Calculated properties

| formula | symmetry | system | theory | remark | result | experimental value |
|---|---|---|---|---|---|---|
| (061)-oriented Ni2Mg3Ho2 surface | Cmmm, orthorhombic | spin-paired calculation | r²SCAN | - | electron work function 3.50 eV | - |
| Mg2HfTiO6 | R3 | - | HSE06+BSE | - | ground-state direct-exciton binding energy 1.184 eV; E_opt (first bright exciton) 4.430 eV; refractive index at λ = 589 nm from the Bethe–Salpeter equation 2.183 | - |
| K2EuWO8P | Ibca, orthorhombic | - | r²SCAN shifted to the HSE06 gap | - | refractive index for 589 nm light polarised parallel to the a-axis 1.66; nb(589 nm) 1.73; refractive index along the c axis at 589 nm 1.65 | - |
| MgLaSi | P4/nmm, tetragonal | - | r²SCAN | - | K0 62 GPa | - |
| ZnAuPdSr | R3m, rhombohedral | - | r²SCAN | - | D(EF) 0.32 per eV per atom | - |
| Bi2Sb2S3 | R-3m, rhombohedral | - | r²SCAN+rVV10 | - | averaged Bi self-IFC 87 N/m; averaged Sb self-IFC 114 N/m; averaged S self-IFC 68 N/m | - |
| hexagonal InGaO3(10-10) with an orthorhombic Nb2B3(010) overlayer | - | - | r²SCAN+rVV10 | - | shortest interatomic distance across the interface 2.24 Å; interface dipole -0.0107 eV | - |
| ZnPt4Ca3 | I4/mmm, tetragonal | - | PBEsol | - | softest optical mode frequency at q = 0 (negative if unstable) 58.42 cm⁻¹ | - |
| Mg6CuCaO8 | P4/mmm, tetragonal | - | r²SCAN+U | - | imaginary dielectric function ε2 (interband only) at 3 eV 0.39; imaginary dielectric function ε2 (interband only) at 5 eV 0.44 | - |
| Sr2IrPt3Tl4 | P-4m2 | - | PBEsol | - | ΔEf -0.25 eV atom⁻¹ | - |
| Bi8PdSi7O28 | P1 | - | r²SCAN | - | K0 53 GPa | - |
| alpha-boron oxide | - | starting from the P31 structure | PBEsol | - | ΔEf -2.45 eV atom⁻¹ | formation enthalpy = -1273.5 kJ/mol (hexagonal, 298 K) |
| Sc2HfIr3 | P4/mmm | - | r²SCAN | - | avg. Bader charge (Sc) 1.64 e; avg. Bader charge (Hf) 1.81 e; avg. Bader charge (Ir) -1.69 e | - |
| AlW6Ta | P4/mmm, tetragonal | - | LDA | - | theoretical bandgap energy 0.00 eV | - |
| C18H9Cl2F3N4O | P2_1, monoclinic | - | r²SCAN+rVV10 | - | C–C nearest-neighbor distance 1.38 Å; shortest C–Cl bond length 1.72 Å | - |
| C10H14F6N2O4V2 | P-1, triclinic | - | r²SCAN+rVV10 | - | net spin moment 0.03 μ_B/atom | - |
| C14H12O10Pb2S2 | P21/c | - | r²SCAN+rVV10 shifted to the HSE06 gap | - | refractive index extrapolated to infinite wavelength 1.85; high-frequency relative permittivity 3.41; refractive index n (λ = 589 nm) 1.90; birefringence Δn at long wavelengths 0.014; birefringence Δn at 589 nm 0.029; reciprocal dispersive power 20 | - |
| interface of β-(AlxGa1−x)2O3 (x = 0.125) with β-(AlxGa1−x)2O3 (x = 0.375), (−201) orientation, at the in-plane lattice constant of β-Ga2O3 | - | - | a dielectric-dependent hybrid + SOC | this method failed a lab check: barrier for holes | VBM of β-Al0.25Ga1.75O3 relative to β-Al0.75Ga1.25O3 0.083 eV | - |
| Mg2Zr | C2/m | - | r²SCAN | - | energy width ΔE of the hyperbolic window 0.00 eV; average imaginary part of the interband relative permittivity (800–2500 nm) 42 | - |
| La2CuGeN | P21/m | - | r²SCAN | - | modulus of the germanium nuclear quadrupole coupling e²Qq/h 22.4 MHz; highest zero-field quadrupole resonance frequency of the Ge nuclei 3.51 MHz; zz component of the N electric-field-gradient tensor in its principal axis system 0.58 ×10²¹ V/m²; EFG asymmetry parameter η at the N site 0.43; modulus of the nitrogen nuclear quadrupole coupling e²Qq/h 0.286 MHz; highest zero-field quadrupole resonance frequency of the N nuclei 0.245 MHz | - |
| ReLa2O5 | I4/m, tetragonal | absolute temperature 600 K | r²SCAN | - | frequency below which phonons contribute 50% of κL in 100 nm grains 57 cm⁻¹; frequency below which phonons contribute 90% of κL in 100 nm grains 307 cm⁻¹ | - |
| Ba3RhC3N3 | P6_3/m, hexagonal | - | r²SCAN shifted to the HSE06 gap | - | theoretical E_onset − Eg 0.90 eV; direct absorption onset at α = 10 μm⁻¹ 2.07 eV; direct absorption coefficient at 589 nm 14 per μm; ideal solar conversion efficiency of a 0.5 micron thick PV cell without phonon-assisted absorption 11.1 % | - |
| Ge2SeTe | Pmm2 | - | PET-OMat-S (machine-learned potential) | without LO-TO splitting | highest Γ-point phonon frequency 167 cm⁻¹ | - |
| SbTe5 | P2/m, monoclinic | - | r²SCAN+rVV10 | - | reflectance (λ = 450 nm) 80 %; reflectance (λ = 550 nm) 81 %; reflectance (λ = 633 nm) 81 %; reflectance (λ = 650 nm) 81 % | - |
| HfAm6O12 | R-3, rhombohedral | - | r²SCAN | - | shortest Hf–O bond length 2.10 Å; shortest Am–O bond length 2.24 Å | - |
| Cu3Ni2 | C2/m, monoclinic | - | PBEsol | - | K0 194 GPa | - |
| VHgAg3O4 | P1, triclinic | - | r²SCAN+U | - | zz component of the V electric-field-gradient tensor in its principal axis system 0.71 ×10²¹ V/m²; EFG asymmetry parameter η at the V site 0.42; modulus of the vanadium nuclear quadrupole coupling e²Qq/h 0.893 MHz; highest zero-field quadrupole resonance frequency of the V nuclei 0.188 MHz | - |
| amorphous Cu25Nb18.8Ni18.8Ti18.8Zr18.8 | - | - | r²SCAN | a learned potential made the glass; this method failed its lab check | sum of electronic and vibrational thermal conductivities at 300 K 5.34 W/(m K); thermal conductivity due to electrons at 300 K 4.64 W/(m K); vibrational thermal conductivity at 300 K 0.70 W/(m K) | - |
| CaYB12 | Fm-3m | - | r²SCAN | - | CIELAB lightness 52; CIE a* -7; color parameter b* -13; C* value in CIELAB color space 15 | - |
| zircon-type hafnium silicate | - | native oxygen interstitial (O_i) | r²SCAN with HSE06 band edges | further charges may be stable | trap level Et − Ev (+1/0) 0.94 eV; trap depth Ec − Et (+1/0) 6.30 eV; trap level Et − Ev (0/−1) 3.14 eV; trap depth Ec − Et (0/−1) 4.11 eV; trap level Et − Ev (−1/−2) 3.14 eV; trap depth Ec − Et (−1/−2) 4.10 eV | - |
| C16H12Cl2OS | P21 | - | r²SCAN+rVV10 | - | sulfur 3p occupation number per atom 3.8; normalized first moment of the occupied S 3p projected density of states about the VBM -3.24 eV; chlorine 3p occupation number per atom 5.0; normalized first moment of the occupied Cl 3p projected density of states about the VBM -4.44 eV | - |
| Ni3Cr2SbP6O24 | R3, rhombohedral | - | r²SCAN+U | - | free-carrier plasma frequency 0.38 eV; square root of the mean-square Fermi velocity 0.58 ×10⁵ m/s; resistivity–mean free path product (ρλ) 231 ×10⁻¹⁶ Ω m²; plasma frequency along the direction where it is lowest 0.33 eV; max. plasma freq. 0.41 eV; resistivity–mean free path product along the best axis 221 ×10⁻¹⁶ Ω m² | - |